Computed values

HSE06 gives Rb2Mn(SeO4)2·6H2O in P2_1/c a calculated minimum direct band gap of 4.24 eV.